Calculated properties

| Compound | Symmetry | Method | Volumetric mass density [g/cc] | Energy above the convex hull of competing phases [meV/atom] | Cohesive energy of the solid [eV atom⁻¹] | DOS at the Fermi level [per eV per atom] |
|---|---|---|---|---|---|---|
| LiEuSb | P63/mmc | DFT (r2SCAN) | 5.79 | 63 | 3.15 | 0.18 |
| Na2SnAs2 | P-4m2 | r²SCAN+rVV10 | 4.24 | 97 | 2.73 | 0.15 |